First-principles data

| Compound | Space group | Case | Method | Remark | Result |
|---|---|---|---|---|---|
| Fe<sub>2</sub>Co<sub>2</sub>NiIrGa<sub>2</sub> | P-4m2, #115 | - | r2SCAN meta-GGA | - | Fermi-level density of states g(E<sub>F</sub>) in the presence of SOC 0.35 per eV per atom |
| ZnF<sub>2</sub> (110) grown on MgCN<sub>2</sub> (01-12) | - | - | r2SCAN+rVV10 with HSE06 band edges | - | valence band lineup (film measured from the substrate) -2.61 eV; conduction band lineup (film measured from the substrate) -1.49 eV |
| Cs<sub>2</sub>RhF<sub>4</sub>Cl<sub>2</sub> | I4/mmm, #139 | (100) facet, 3.5 Å film | SevenNet-l3i5 (machine-learned potential) | - | γ<sub>surf</sub> 0.2 J m-2 |
| non-crystalline ZrO<sub>2</sub>–PbO (64 mol% ZrO<sub>2</sub>, 36 mol% PbO) | - | - | r2SCAN with HSE06's shift | a learned potential made the glass | refractive index (633 nm) 2.262 |
| LiAgTlAlS<sub>4</sub> | I-4, #82 | - | PET-OMat-S (machine-learned potential) | - | lowest zone-centre optic mode frequency (negative when imaginary) 46.81 cm^-1 |
| Zr<sub>2</sub>InSn | P4/mmm, #123 | - | DFT (PBEsol) | - | lowest zone-centre optic mode frequency (negative when imaginary) 89.51 cm^-1; e-ph resistivity at 300 K (I ∥ ab) 14.60 μΩ cm; phonon contribution to the c-axis resistivity at 300 K 37.43 μΩ cm; electron-phonon coupling constant λ 0.394; average distance an electron travels between collisions at 300 K 7.358 nm |
| Sr<sub>4</sub>PtAsO | I4mm, #107 | - | r2SCAN+rVV10 | - | λ at the reflectance dip 540 nm; reflectance at the local minimum of the reflection spectrum 25 % |
| beta-copper diarsenate | - | - | r2SCAN+U | - | Cu 3d PDOS per atom integrated over occupied states 9.2; band center ε_3d − E<sub>VBM</sub> of occupied Cu states -3.34 eV; As 4s PDOS per atom integrated over occupied states 0.6; band center ε_4s − E<sub>VBM</sub> of occupied As states -9.52 eV; As 4p PDOS per atom integrated over occupied states 1.2; band center ε_4p − E<sub>VBM</sub> of occupied As states -5.73 eV |
| SnGe<sub>3</sub> | P-4m2, #115 | single chromium impurity atom | r2SCAN meta-GGA | it replaces Ge | ΔH<sub>soln</sub> (at solute saturation) 1.47 eV; solute relaxation volume 0.3 Å³ per solute atom; solute magnetic moment 3.1 Bohr magnetons |
| Ge4SSeTe2 | R3m | - | PET-OMat-S (machine-learned potential) | - | cell volume per atom 29 Å³ per atom |
| ScCuAl<sub>4</sub> | Cmcm, #63 | - | r2SCAN meta-GGA | - | unscreened free-carrier plasma energy ħω_p 3.77 eV; smallest eigenvalue of the unscreened plasma frequency tensor 3.35 eV; lowest-energy plasmon 15.33 eV; solar absorptance α<sub>s</sub> (opaque) 36 %; T<sub>vis</sub> of a 10 nm film 12 %; width of the hyperbolic frequency range 0.00 eV |
| RbZnPO4 | P21 | - | r2SCAN meta-GGA | - | elastic shear modulus 20.2 GPa; Young's modulus 52.1 GPa; Poisson coefficient 0.29; calculated density 3.81 g cm⁻³; bulk modulus 39.8 GPa; elastic anisotropy index Aᵁ 0.78 |
| Ba<sub>4</sub>VN<sub>4</sub> | P-1, #2 | - | r2SCAN + spin-orbit coupling | - | spin-splitting energy ΔE (VB) 0.00 meV; valence-band spin-splitting coefficient α 0.00 eV Å; CB spin splitting 0.00 meV; CB spin-splitting coefficient α 0.00 eV Å |
| TiNbGaAl | Pmmm, #47 | +2% biaxial strain in the (100) plane | PET-OMat-S (machine-learned potential) | - | lowest zone-centre optic mode frequency (negative when imaginary) 152.1 cm^-1 |
| bridgmanite (MgSiO3) | Pnma | interstitial Si, in the growth that favours it most | r2SCAN with HSE06 band edges | further charges may be stable | formation energy ΔE<sub>f</sub> with the Fermi level at the center of the bandgap 6.52 eV |
| Sc2Br2Cl | C2/m | - | r2SCAN+rVV10 | - | Cl-site V<sub>zz</sub> 2.26 ×10²¹ V/m²; quadrupole asymmetry parameter for chlorine 0.80; Cl quadrupolar coupling constant C<sub>Q</sub> (absolute value) 4.47 MHz; Cl NQR frequency ν<sub>NQR</sub> (highest line) 2.46 MHz |
| MgHgZn<sub>2</sub>S<sub>4</sub> | I-42m, #121 | - | r2SCAN meta-GGA | - | m<sub>e</sub>* 0.22 m_e |
| La<sub>5</sub>Co<sub>2</sub>Ag | I4/mcm, #140 | - | r2SCAN meta-GGA | - | total magnetic moment per atom 0.0 μ_B/atom |
| TlInCr2O8 | P-3m1 | - | r2SCAN meta-GGA | - | Tl 6s PDOS per atom integrated over occupied states 1.9; band center ε_6s − E<sub>VBM</sub> of occupied Tl states -1.58 eV; Tl 6p PDOS per atom integrated over occupied states 0.4; band center ε_6p − E<sub>VBM</sub> of occupied Tl states -2.50 eV; In 5s PDOS per atom integrated over occupied states 0.4; band center ε_5s − E<sub>VBM</sub> of occupied In states -5.68 eV |
| Ca3La2Ag9 | C222 | - | r2SCAN meta-GGA | - | minimum Ag–Ag interatomic distance 2.80 Å; shortest Ca–Ag distance 2.96 Å; minimum Ca–Ca interatomic distance 2.96 Å; shortest La–Ag distance 3.17 Å |
| Rb<sub>2</sub>NpIr<sub>3</sub>O<sub>12</sub> | R-3m, #166 | - | r2SCAN meta-GGA | - | Rb 4p PDOS per atom integrated over occupied states 6.0; Rb 4p-band center vs. E<sub>F</sub> (occupied states) -10.11 eV; Np 6d PDOS per atom integrated over occupied states 1.6; Np 6d-band center vs. E<sub>F</sub> (occupied states) -4.38 eV; Np 5f PDOS per atom integrated over occupied states 3.6; Np 5f-band center vs. E<sub>F</sub> (occupied states) -1.98 eV |
| Sr<sub>2</sub>SbO<sub>2</sub>Se<sub>2</sub> | C2/m, #12 | - | r2SCAN meta-GGA | - | ε<sub>1</sub> at 633 nm 8.5; imaginary permittivity ε″ at 633 nm 2.0 |
| Sb3Te2 | R-3m | - | r2SCAN+rVV10 | - | ratio of the second-largest to the largest principal plasma energy 1; fraction of incident solar radiation absorbed by a flat surface 34 %; T<sub>vis</sub> (daylight, 10 nm thick film) 8 %; localized surface plasmon resonance quality factor −ε<sub>1</sub>/ε<sub>2</sub> at 633 nm 0.18; optical reflectivity at a wavelength of 633 nm 71 %; reflectance contrast between polarisations at 633 nm 6 points |
| Ni1.5Fe1.5P | I-4 | random alloy | r2SCAN meta-GGA | - | ΔH<sub>mix</sub> 24.2 meV/atom; interaction parameter Ω 0.129 eV per shared site; net spin magnetic moment per atom 0.96 μ_B/atom; calculated density 7.58 g cm⁻³; volume expansion relative to Vegard's rule 0.9 % |